Computed values

Within r²SCAN, AgSbSe2 (No. 141) is found to have a mean interband ε2 from 800 to 2500 nm of 41.
FeCoGaAl (No. 119) was studied in r²SCAN, where its mean interband ε2 from 800 to 2500 nm equals 26.
La2TaPt4Ge3 (No. 115) was studied in r²SCAN, where its mean interband ε2 from 800 to 2500 nm equals 22.
Within r²SCAN, SrMg2GeSi (I4mm) is found to have a mean interband ε2 from 800 to 2500 nm of 7.9.
Sc2PdAl8 (No. 123) was studied in r²SCAN, where its mean interband ε2 from 800 to 2500 nm equals 23.
ordered SrTa0.5Nb0.5O3 (No. 225) was studied in r²SCAN, where its mean interband ε2 from 800 to 2500 nm equals 0.17.
Zr4AuGaC2 (No. 187) was studied in r²SCAN, where its mean interband ε2 from 800 to 2500 nm equals 33.
Within r²SCAN, Co2Ir3 (R-3m) is found to have a mean interband ε2 from 800 to 2500 nm of 84.
Within r²SCAN, MgIrGa4 (No. 12) is found to have a mean interband ε2 from 800 to 2500 nm of 34.
La4RhTe2Se (No. 10) was studied in r²SCAN+rVV10, where its mean interband ε2 from 800 to 2500 nm equals 12.
Nb5RhIr4 (No. 123) was studied in r²SCAN, where its mean interband ε2 from 800 to 2500 nm equals 19.
Within r²SCAN, PtAu2Zn2 (No. 65) is found to have a mean interband ε2 from 800 to 2500 nm of 22.